Simulation summary

At the r2SCAN + SOC level, holes in Li2CaSiO4 (I-42m) shows an absolute Seebeck coefficient S(T = 300 K) at doping level N = 1e+18 cm⁻³ of 624 uV/K, an absolute Seebeck coefficient S(T = 300 K) at doping level N = 1e+19 cm⁻³ of 427 uV/K, an absolute Seebeck coefficient S(T = 300 K) at doping level N = 1e+20 cm⁻³ of 240 uV/K and an absolute Seebeck coefficient S(T = 300 K) at doping level N = 1e+21 cm⁻³ of 119 uV/K.

At the r2SCAN + SOC level, electrons in Ba2AuAs (Fm-3m) (remark: The undoped crystal's own electrons and holes change the coefficient by 10 μV/K or more up to 10¹⁹ per cm³ at 900 K, and the second set's often at heavier doping and lower temperature too. Those values hang on the gap, and on giving electrons and holes the same relaxation time. r2SCAN usually makes a gap too narrow. HSE06 gives these bands a gap of 0.86 eV) shows an absolute Seebeck coefficient S(T = 300 K) at doping level N = 1e+18 cm⁻³ of -466 uV/K, an absolute Seebeck coefficient S(T = 300 K) at doping level N = 1e+19 cm⁻³ of -272 uV/K, an absolute Seebeck coefficient S(T = 300 K) at doping level N = 1e+20 cm⁻³ of -105 uV/K and an absolute Seebeck coefficient S(T = 300 K) at doping level N = 1e+21 cm⁻³ of -31 uV/K.

At the r2SCAN + SOC level, positive charge carriers (holes) in α-Ga4GeO8 (remark: The holes are so heavy that they may hop rather than move in bands, which the calculation assumes) shows an absolute Seebeck coefficient S(T = 300 K) at doping level N = 1e+18 cm⁻³ of 715 uV/K, an absolute Seebeck coefficient S(T = 300 K) at doping level N = 1e+19 cm⁻³ of 517 uV/K, an absolute Seebeck coefficient S(T = 300 K) at doping level N = 1e+20 cm⁻³ of 320 uV/K and an absolute Seebeck coefficient S(T = 300 K) at doping level N = 1e+21 cm⁻³ of 128 uV/K.

At the r2SCAN + SOC level, positive charge carriers (holes) in YOF (yttrium oxyfluoride) (Pnma, No. 62) shows an absolute Seebeck coefficient S(T = 300 K) at doping level N = 1e+18 cm⁻³ of 683 uV/K, an absolute Seebeck coefficient S(T = 300 K) at doping level N = 1e+19 cm⁻³ of 486 uV/K, an absolute Seebeck coefficient S(T = 300 K) at doping level N = 1e+20 cm⁻³ of 293 uV/K and an absolute Seebeck coefficient S(T = 300 K) at doping level N = 1e+21 cm⁻³ of 145 uV/K.

At the HSE06 + SOC level, positive charge carriers (holes) in ordered CdTe0.5Se0.5 (I-42d, No. 122) shows an absolute Seebeck coefficient S(T = 300 K) at doping level N = 1e+18 cm⁻³ of 469 uV/K, an absolute Seebeck coefficient S(T = 300 K) at doping level N = 1e+19 cm⁻³ of 280 uV/K, an absolute Seebeck coefficient S(T = 300 K) at doping level N = 1e+20 cm⁻³ of 124 uV/K and an absolute Seebeck coefficient S(T = 300 K) at doping level N = 1e+21 cm⁻³ of 36 uV/K.

At the hybrid DFT (HSE06) level, negative charge carriers (e⁻) in HoTlS2 (R-3m, No. 166) shows an absolute Seebeck coefficient S(T = 300 K) at doping level N = 1e+18 cm⁻³ of -585 uV/K, an absolute Seebeck coefficient S(T = 300 K) at doping level N = 1e+19 cm⁻³ of -387 uV/K, an absolute Seebeck coefficient S(T = 300 K) at doping level N = 1e+20 cm⁻³ of -196 uV/K and an absolute Seebeck coefficient S(T = 300 K) at doping level N = 1e+21 cm⁻³ of -53 uV/K.

At the r2SCAN + SOC level, negative charge carriers (e⁻) in AlPO4 (aluminum phosphate) (I-4, No. 82) shows an absolute Seebeck coefficient S(T = 300 K) at doping level N = 1e+18 cm⁻³ of -419 uV/K, an absolute Seebeck coefficient S(T = 300 K) at doping level N = 1e+19 cm⁻³ of -227 uV/K and an absolute Seebeck coefficient S(T = 300 K) at doping level N = 1e+20 cm⁻³ of -76 uV/K.

At the r2SCAN + SOC level, negative charge carriers (e⁻) in Bi3O4F (R-3m, No. 166) shows an absolute Seebeck coefficient S(T = 300 K) at doping level N = 1e+18 cm⁻³ of -658 uV/K, an absolute Seebeck coefficient S(T = 300 K) at doping level N = 1e+19 cm⁻³ of -460 uV/K, an absolute Seebeck coefficient S(T = 300 K) at doping level N = 1e+20 cm⁻³ of -265 uV/K and an absolute Seebeck coefficient S(T = 300 K) at doping level N = 1e+21 cm⁻³ of -95 uV/K.

According to HSE06 + SOC, positive charge carriers (holes) in monoclinic silver thiocyanate has an absolute Seebeck coefficient S(T = 300 K) at doping level N = 1e+18 cm⁻³ of 569 uV/K, an absolute Seebeck coefficient S(T = 300 K) at doping level N = 1e+19 cm⁻³ of 371 uV/K, an absolute Seebeck coefficient S(T = 300 K) at doping level N = 1e+20 cm⁻³ of 182 uV/K and an absolute Seebeck coefficient S(T = 300 K) at doping level N = 1e+21 cm⁻³ of 47 uV/K.

At the r2SCAN + SOC level, negative charge carriers (e⁻) in PtFeTi2Sb2 (I-42d, No. 122) (remark: The undoped crystal's own electrons and holes change the coefficient by 10 μV/K or more up to 10¹⁹ per cm³ at 900 K, and the second set's often at heavier doping and lower temperature too. Those values hang on the gap, and on giving electrons and holes the same relaxation time. HSE06 gives these bands a gap of 1.55 eV) shows an absolute Seebeck coefficient S(T = 300 K) at doping level N = 1e+18 cm⁻³ of -556 uV/K, an absolute Seebeck coefficient S(T = 300 K) at doping level N = 1e+19 cm⁻³ of -360 uV/K, an absolute Seebeck coefficient S(T = 300 K) at doping level N = 1e+20 cm⁻³ of -175 uV/K and an absolute Seebeck coefficient S(T = 300 K) at doping level N = 1e+21 cm⁻³ of -65 uV/K.

According to hybrid DFT (HSE06), holes in HoOF (R-3m) has an absolute Seebeck coefficient S(T = 300 K) at doping level N = 1e+18 cm⁻³ of 720 uV/K, an absolute Seebeck coefficient S(T = 300 K) at doping level N = 1e+19 cm⁻³ of 522 uV/K, an absolute Seebeck coefficient S(T = 300 K) at doping level N = 1e+20 cm⁻³ of 323 uV/K and an absolute Seebeck coefficient S(T = 300 K) at doping level N = 1e+21 cm⁻³ of 128 uV/K.

According to HSE06 + SOC, negative charge carriers (e⁻) in Li3NbO4 (lithium orthoniobate) (P2/c, No. 13) has an absolute Seebeck coefficient S(T = 300 K) at doping level N = 1e+18 cm⁻³ of -599 uV/K, an absolute Seebeck coefficient S(T = 300 K) at doping level N = 1e+19 cm⁻³ of -403 uV/K, an absolute Seebeck coefficient S(T = 300 K) at doping level N = 1e+20 cm⁻³ of -225 uV/K and an absolute Seebeck coefficient S(T = 300 K) at doping level N = 1e+21 cm⁻³ of -108 uV/K.